Computed values

[PBEsol] ScGaAl2N4 (space group P3m1), -1% uniaxial strain along [0001]: lowest optical-branch frequency at the BZ center (negative for an imaginary mode) = 115.9 1/cm, average κL at 300 K = 67.97 W/m·K, κL perpendicular to c at 300 K = 86.00 W/m·K, c-axis phonon thermal conductivity κph at T = 300 K = 31.89 W/m·K, orientation-averaged phonon thermal conductivity at 300 K for isotopically pure material = 69.46 W/m·K
[MACE-MPA-0 (machine-learned potential)] C54-titanium disilicide, biaxial ε∥ = -3.6%, (001) plane: lowest optical-branch frequency at the BZ center (negative for an imaginary mode) = 185.8 1/cm
[PBEsol] HfTiWC2 (space group R3m): lowest optical-branch frequency at the BZ center (negative for an imaginary mode) = 96.39 1/cm
[r²SCAN] PbO2 (space group C2/m), +2% uniaxial strain along [010]: lowest optical-branch frequency at the BZ center (negative for an imaginary mode) = 76.25 1/cm
[r²SCAN] LuZrTi2P2 (space group No. 107), biaxial ε∥ = +1.5%, (001) plane: lowest optical-branch frequency at the BZ center (negative for an imaginary mode) = 123.3 1/cm
[PBEsol] Mg2GeSiAs4 (space group No. 82): lowest optical-branch frequency at the BZ center (negative for an imaginary mode) = 66.97 1/cm
[r²SCAN+rVV10] beta-krypton(II) fluoride (space group No. 136), at 1.5 gigapascals: lowest optical-branch frequency at the BZ center (negative for an imaginary mode) = 36.05 1/cm
[PET-OMat-S (machine-learned potential)] Ti3MnFe2 (space group No. 123): lowest optical-branch frequency at the BZ center (negative for an imaginary mode) = 112.8 1/cm
[SevenNet-l3i5 (machine-learned potential)] NaInGeO4 (space group No. 82): lowest optical-branch frequency at the BZ center (negative for an imaginary mode) = 134.1 1/cm
[PET-OMAD-S (machine-learned potential)] Ti6Al2As (space group No. 189): lowest optical-branch frequency at the BZ center (negative for an imaginary mode) = 119.7 1/cm
[r²SCAN] K2GeCl6 (space group No. 87), under +3% shear between [100] and [001]: lowest optical-branch frequency at the BZ center (negative for an imaginary mode) = 24.98 1/cm, orientationally averaged electronic relative permittivity εr,∞ = 2.830, direction-averaged n(0) = 1.682
[PET-OMat-S (machine-learned potential)] rutile molybdenum(IV) oxide (space group No. 136): lowest optical-branch frequency at the BZ center (negative for an imaginary mode) = 167.3 1/cm
[PBEsol] ScZr2ZnCu2Al3 (space group No. 38): lowest optical-branch frequency at the BZ center (negative for an imaginary mode) = 126.6 1/cm
[PBEsol] AgCuSc2Se4 (space group No. 82), at 4 gigapascals: lowest optical-branch frequency at the BZ center (negative for an imaginary mode) = -31.42 1/cm
[PET-OMat-S+D3(BJ) (machine-learned potential)] chalcopyrite lithium gallium diselenide: lowest optical-branch frequency at the BZ center (negative for an imaginary mode) = 70.01 1/cm
[PET-OMat-S (machine-learned potential)] MoRuIrO6 (space group No. 156), biaxial ε∥ = -0.5%, (0001) plane: lowest optical-branch frequency at the BZ center (negative for an imaginary mode) = 144.6 1/cm